DFT results

| Compound | Symmetry | Functional | Mean free path of electrons at 300 K [nm] |
|---|---|---|---|
| Ti$_{2}$Pd$_{3}$Pt$_{3}$ | P6$_{3}$/mmc, hexagonal | phonons alone in PBEsol, at 300 K | 18.8 |